Simulation summary

DFT-r2SCAN run on Dy2Zn17 (space group R-3m) finished: shear modulus μ = 64.1 GPa, Young's modulus = 157 GPa, Poisson ratio (ν) = 0.23, mass density = 8.16 g/cm^3, bulk modulus under hydrostatic loading = 96.6 GPa, universal anisotropy index (5G_V/GR + KV/KR − 6) = 0.03
DFT-r2SCAN run on Sr3Au8Ga3 (space group #12) finished: mean Bader charge on strontium atoms = 1.46 e, mean Bader charge on gold atoms = -0.73 e, mean Bader charge on gallium atoms = 0.50 e